DFT results

Formula  Space group  Method  States at the Fermi level [per eV per atom]
BiIn2S4  No. 74  r²SCAN+rVV10  0.25
RhPt2Au  P4/mmm  r2SCAN  0.78
β-PdBi2  -  r²SCAN+rVV10  0.42
SrCa2MgNi  No. 123  r2SCAN  0.57
Y7Te  Cmcm  r2SCAN  0.72
Y4IrSe2S  Imma  r2SCAN  0.62
Pb2MgFeO6  R3  r²SCAN+U  0.048
Sr3Zn4Sn4  No. 71  r2SCAN  0.31
Co2PdPt4Cu  No. 99  r2SCAN  0.85
La3Ni6Rh2Pt  R-3m  r2SCAN  0.69
Nb14WIn  No. 123  r2SCAN  1.12
Y3MoC3  No. 63  r2SCAN  0.34
NpAm6O12  No. 148  r²SCAN+U  0.47
La3Ag4Sn2  C2/m  r2SCAN  0.28
LaPt2As2  P4/nmm  r2SCAN  0.26
Y3Mg3Rh2Cu  No. 189  r2SCAN  0.65